Compound, Space group, Method, Remark, Result, experimental value
ThCoC2, Amm2, r2SCAN, -, incompressibility 196 GPa, -
Ba2CaSbBr2Cl, P4/mmm, PBEsol, without LO-TO splitting, ω_max(Γ) 157 cm⁻¹, -
chalcopyrite ZnSnP2, I-42d, revPBE, -, cell length a 5.744 Å; length of lattice vector c 11.509 Å, "a = 5.651, c = 11.302 Å (chalcopyrite, ordered, X-ray diffraction)"
B2 YIn, -, r2SCAN, -, bulk resistivity at room temperature 28 micro-ohm cm, -
Na2NiGaO4, P2/m, r2SCAN+U, -, formation energy relative to the convex hull 21 meV/atom; ρ 4.92 g/cm3, -
MnNp2N3, Immm, r2SCAN, -, free-carrier plasma frequency 1.46 eV; square root of the mean-square Fermi velocity 1.97 ×10⁵ m/s; bulk resistivity × electron mean free path 54.0 ×10⁻¹⁶ Ω m²; smallest intraband plasma frequency 1.26 eV; max. plasma freq. 1.66 eV; resistivity scaling figure of merit ρλ for the best axis 50.9 ×10⁻¹⁶ Ω m², -
PtAs2 (100) [Pa-3] covered by SrTiO3 (100) [Pm-3m], -, r2SCAN+rVV10, -, work of separation per unit area 0.639 J/m2; shortest nearest-neighbour distance across the interface 1.82 Å; potential step due to the interface dipole -0.761 eV, -
Ni9Al2Te, P4/mmm, r2SCAN, -, volume per atom 12 Å3/atom, -
Ti3InN, Cmcm, r2SCAN, -, imaginary dielectric function ε_2 (interband only) at 3 eV 14; imaginary dielectric function ε_2 (interband only) at 5 eV 8.8, -
Ca3La3Au4, Amm2, r2SCAN, -, imaginary dielectric function ε_2 (interband only) at 0.5 eV 99; imaginary dielectric function ε_2 (interband only) at 0.75 eV 60; imaginary dielectric function ε_2 (interband only) at 1 eV 39; imaginary dielectric function ε_2 (interband only) at 1.25 eV 23; imaginary dielectric function ε_2 (interband only) at 1.5 eV 20; imaginary dielectric function ε_2 (interband only) at 2 eV 11, -
SrBiF7, P2_1/m, r2SCAN, -, formation energy relative to the convex hull 0.0 meV/atom; cohesive energy (E_coh) 3.93 eV/atom; ρ 5.77 g/cm3; formation energy with SOC -2.736 eV/atom, -
Ag14GaSn, Amm2, r2SCAN, -, volume per atom 18 Å3/atom, -